Simulation summary

C8H24N6NiO4 in P-1, No. 2; HSE; calculated band gap: 3.6 eV